Calculated properties

Q: What does r2SCAN give for Ti3GeO (space group Cmcm)?
A: The median phonon energy weighted by contribution to the resistivity at 77 K is 19 meV.

Q: What does r2SCAN shifted to the HSE06 gap give for Li4Ba3P4 (space group Immm)?
A: The calculated absorption onset relative to the band gap is 0.75 eV, the threshold energy for direct absorption of 10 per micrometer is 2.80 eV, the direct absorption coefficient at 589 nm is 6.7 per μm and the limiting efficiency of a 0.5-micrometre-thick solar cell based on the direct absorption spectrum is 18.1 %.